Simulation summary

compound & space group & functional & result \\
\hline
LaPt5 & P6/mmm & SevenNet-0 (machine-learned potential) & unit cell volume (Z = 1) 114.7 Å³ \\
trigonal ordered Sc0.5In0.25Al0.25N & P3m1 & PET-OMAD-S+D3(BJ) (machine-learned potential) & cell volume (8 atoms) 105.6 Å³ \\
monoclinic manganese(II) metavanadate & C2/m & r²SCAN+U & volume of the conventional unit cell 682.2 Å³; number of atoms in the cell 36 \\
BiP2O6F & P-1 & r²SCAN+rVV10 & cell volume (20 atoms) 262.8 Å³; volume per atom 13.14 Å³ \\
CoPtGa2Te6 & P21/m & r²SCAN+rVV10 & unit cell volume (80 atoms) 2134 Å³ \\
La4InTe2Se & P2/m & r²SCAN+rVV10 & unit-cell volume (8 atoms) 262.8 Å³ \\
CaCo2Ge2 & I4/mmm & SevenNet-0 (machine-learned potential) & unit cell volume 164.5 Å³; number of atoms in the cell 10 \\
rhombohedral Mn2FeTe3 & R32 & PET-OMat-S (machine-learned potential) & volume of the unit cell (hexagonal axes, 36 atoms) 777.4 Å³; volume per atom 21.59 Å³ \\
orthorhombic Nb3V & Cmcm & r2SCAN meta-GGA & unit cell volume (Z = 4) 269.8 Å³ \\
scheelite-type LuVO4 & I41/a & r2SCAN meta-GGA & unit cell volume 273.1 Å³; number of atoms in the cell 24 \\
tetragonal CsRbCu2F6 & I422 & PET-MAD-S 1.6 (machine-learned potential) & unit cell volume 306.0 Å³; number of formula units Z 2 \\
rhombohedral NaScS2 & R-3m & DFT (PBEsol) & volume of the conventional unit cell (hexagonal axes, 12 atoms) 235.6 Å³ \\
triclinic Ca9Hg11O20 & P-1 & r²SCAN0 & cell volume V (Z = 1) 723.2 Å³ \\
monoclinic Ni6Au2SnPb11 & Pm & r2SCAN meta-GGA & cell volume (20 atoms) 446.6 Å³ \\
CdTiO3 & R3c & r2SCAN meta-GGA & unit cell volume (hexagonal axes, 30 atoms) 339.2 Å³; volume per atom 11.31 Å³ \\
orthorhombic SrIrGe3 & Fmm2 & PET-MAD-S 1.6 (machine-learned potential) & volume of the conventional unit cell 405.0 Å³; number of formula units Z 4 \\
monoclinic AlMoCl6 & C2/m & r²SCAN+rVV10 & unit-cell volume (32 atoms) 720.6 Å³; volume per atom 22.52 Å³ \\
rhombohedral FeCu6Zn12 & R-3 & r2SCAN meta-GGA & cell volume V (hexagonal axes, 57 atoms) 752.4 Å³ \\
tetragonal WTaGe2Si2 & P4mm & MACE-MPA-0 (machine-learned potential) & conventional cell volume 89.11 Å³; number of atoms in the cell 6 \\
orthorhombic Ni6ZnB3 & Cmc21 & r2SCAN meta-GGA & volume of the conventional unit cell (Z = 4) 381.2 Å³ \\
monoclinic Cu11Mn13O32 & C2/m & r²SCAN+U & cell volume 1155 Å³; number of formula units Z 2; volume per atom 10.31 Å³ \\
Heusler Co2MnSb & Fm-3m & PET-OMat-S (machine-learned potential) & cell volume V 216.7 Å³; number of formula units Z 4 \\
trigonal GaGeP & P3m1 & DFT (PBEsol) & cell volume V 126.2 Å³; number of atoms in the cell 6 \\
rhombohedral HfPd4Al3 & R-3m & WC & volume of the unit cell (hexagonal axes) 365.5 Å³; number of atoms in the cell 24; volume per atom 15.23 Å³ \\